When Th₄As₃PTe₄ [I4̄2m, No. 121] is calculated with PBEsol, the unit cell volume (24 atoms) is 627.8 Å³.